Simulation summary

| Crystal | Symmetry | Functional | Remark | Result |
|---|---|---|---|---|
| rhombohedral CaFeF6 | R-3 | PBEsol | another spin order may be lower | magnetic moment 4.0 μB/formula unit |
| La3HfBi5 | P63/mcm | r2SCAN+rVV10 | - | total magnetic moment 0.00 μB/formula unit |